DFT results

compound	space group	method	result
NbRh3Ga2	No. 123	HSE06	conventional cell volume (6 atoms) 84.53 Å³; volume per atom 14.09 Å³
rock-salt TiC	Fm-3m	PBE	unit-cell volume 81.54 Å³; number of atoms in the cell 8